When fcc Co(110) with a MoB₂(101̄1) overlayer is calculated with r2SCAN+rVV10, the work of separation is 4.84 J/m², the minimum distance across the interface d_min is 1.97 Å and the work function difference (MoB₂ minus Co) is 0.52 eV.
We ran r2SCAN+rVV10 on ThOTe(001) with a TiN(100) overlayer (remark: this method failed a lab check: work of separation) and found that its work of separation is 0.771 J/m².
We ran r2SCAN+rVV10 on NiAl(110) on B-ended MgB2(10−14) (aluminium diboride structure) and found that its work of separation is 2.19 J/m², its metal–substrate work of adhesion Wa (not exceeding 2σ_metal) is 2.19 J/m², its angle of contact is 84 ° and its interfacial separation is 1.39 Å.
When I41/amd Sn(100) on R-3m Bi4Se3(0001), fit 2 is calculated with r2SCAN+rVV10, the work of separation is 0.555 J/m², the minimum distance across the interface d_min is 3.29 Å and the work function difference (Sn minus Bi₄Se₃) is -0.330 eV.
When InP(110) with a NaHoS₂(101̄4) overlayer is calculated with r2SCAN+rVV10, the work of separation is 0.642 J/m², the minimum distance across the interface d_min is 2.70 Å and the potential step due to the interface dipole is -0.967 eV.
We ran r2SCAN+rVV10 on BaMg₂As₂(101̄1) with a hexagonal BN(0001) overlayer and found that its work of separation is 0.343 J/m², its minimum distance across the interface d_min is 2.88 Å and its potential step due to the interface dipole is -0.630 eV.
We ran r2SCAN+rVV10 on the Ni(111)/quartz-structured GeO₂(0001) interface (remark: this method failed a lab check: a work of adhesion's change between two substrates) and found that its work of separation is 0.43 J/m², its metal–substrate work of adhesion Wa (not exceeding 2σ_metal) is 0.43 J/m² and its angle of contact is 146 °.
When PdSe₂(001) with a Sb₂S₃(100) overlayer is calculated with r2SCAN+rVV10, the work of separation is 0.28 J/m², the minimum distance across the interface d_min is 3.26 Å and the potential step due to the interface dipole is -0.02 eV.
When Fd-3m LaNi2(111) on P63/mmc MoTe2(0001) is calculated with r2SCAN+rVV10 (remark: this method failed a lab check: work of separation), the work of separation is 0.92 J/m².
We ran r2SCAN+rVV10 on CaSe(100) with a Zn₂SnO₄(010) [spinel (110)] overlayer and found that its work of separation is 1.11 J/m², its minimum distance across the interface d_min is 2.23 Å and its potential step due to the interface dipole is 0.47 eV.
We ran r2SCAN+rVV10 on Cu(100) with a Ni₂B(101) overlayer, coincidence cell 3 and found that its work of separation is 3.87 J/m², its minimum distance across the interface d_min is 2.05 Å and its work function difference (Ni₂B minus Cu) is 0.294 eV.
We ran r2SCAN+rVV10 on Im-3m Ta(100) on Pm-3m YbHg(100) and found that its work of separation is 2.60 J/m², its minimum distance across the interface d_min is 2.82 Å and its work function difference (Ta minus YbHg) is -0.113 eV.
When Pm-3m FeCo(110) on F-43m BN(110) is calculated with r2SCAN+rVV10 (remark: this method failed a lab check: work of separation), the work of separation is 2.25 J/m².
When hexagonal CdS(0001)A with a Mg(0001) overlayer is calculated with r2SCAN+rVV10 (remark: this method failed a lab check: work of separation), the work of separation is 1.10 J/m².
We ran r2SCAN+rVV10 on HfSi(001) with a TiW(111) [bcc (111)] overlayer and found that its work of separation is 3.63 J/m², its minimum distance across the interface d_min is 2.52 Å and its work function difference (TiW minus HfSi) is -0.52 eV.
When I4/mmm Ba4Sb2O(001) on Pnma Sr2Ge(001) is calculated with r2SCAN+rVV10, the work of separation is 0.66 J/m², the minimum distance across the interface d_min is 3.22 Å and the potential step due to the interface dipole is 0.21 eV.